| Crystal | Space group | Case | Theory | Remark | Result | measured |
|---|---|---|---|---|---|---|
| BiMg6As3 | Cm, #8 | - | GGA-PBEsol | - | bulk modulus B 49 GPa | - |
| purple gold (Al2Au) | - | +1.6% biaxial strain in the (110) plane | PET-OMat-S (machine-learned potential) | without LO-TO splitting | top zone-centre optical mode 240 cm^-1 | - |
| VFeO4 | F-43m, #216 | - | HSE06 | - | calculated bandgap energy 3.86 eV | VFeO4 (phase I, P-1): band gap = 2.1 eV |
| Ru2EuSi2 | I4/mmm, #139 | - | GGA-PBE | - | volume 17.5 Å3/atom | - |
| InLiGeS4 | I-4, #82 | - | DD-r2SCANH with spin-orbit coupling | - | calculated bandgap energy 4.00 eV | - |
| IrAu3Be2 | P4/mmm | - | r²SCAN | - | volume 13.7 Å3/atom | - |
| VCoNiSi3 | R3m | - | MACE-MPA-0 (machine-learned potential) | - | minimum optical phonon frequency ω_min at the Γ point (imaginary modes negative) 112.9 cm^-1 | - |
| MoHfO5 | Pmn2_1, #31 | -1.2% uniaxial strain along [010] | GGA-PBE | - | calculated smallest valence-to-conduction band gap at the same k-point 0.785 eV | - |